With r²SCAN, we obtain for Ba2CoRuO6 [P6_3mc] a magnetic moment per formula unit of 0.00 μB.
Calculations on Li4MnW3O12 [P2] with r2SCAN+U yield a total spin moment of 0.00 μB/formula unit.
With r²SCAN, we obtain for MnCoAs [Pnma] a total spin moment of 3.08 μB per formula unit.
With r²SCAN, we obtain for NiPd3Au2Zn2 [Fmmm] (remark: another spin order may be lower) a magnetic moment of 0.74 μB per formula unit.
Calculations on Mn2AuAl [Pmmm] with r²SCAN (remark: another spin order may be lower) yield a magnetic moment of 7.05 μB/formula unit.
Calculations on P4S6Br2 [P1] with r2SCAN+rVV10 yield a magnetic moment of 0.00 μB per formula unit.
With r²SCAN, we obtain for Zn15TcO16 [Cm] (remark: the magnetic order is undecided) a net moment per formula unit of 0.00 μB.
With optB88-vdW+SOC, we obtain for Fe2CoPt3 [P2/m] (remark: another spin order may be lower) a net moment of 8.70 μB/formula unit.
With r²SCAN, we obtain for Fe3CoSi4 [R3] a total magnetic moment of 3.2 μB per formula unit.
Calculations on LaMn2 [Fd-3m] with vdW-DF (remark: not the ground state) yield a total magnetic moment of 5.82 μB/formula unit.
Calculations on Ba2HoCu3O6 [P4/mmm] with HSE (remark: 4f moments left out) yield a net moment of 0.00 μB/formula unit.
Calculations on Mg2RuSn [F-43m] with r²SCAN yield a magnetic moment of 0.00 μB per formula unit.
Calculations on PaHBrCl [R3m] with r2SCAN+rVV10 yield a total spin moment of 2.0 μB/formula unit.
With r²SCAN, we obtain for CaHg2Cd3 [P6/mmm] a magnetic moment per formula unit of 0.00 μB.
With r2SCAN+rVV10, we obtain for Lu3In3SnTe7 [R3] a net moment per formula unit of 0.00 μB.
Calculations on BaCo2SnN2 [P-1] with r²SCAN (remark: the magnetic order is undecided) yield a total magnetic moment of 3.61 μB/formula unit.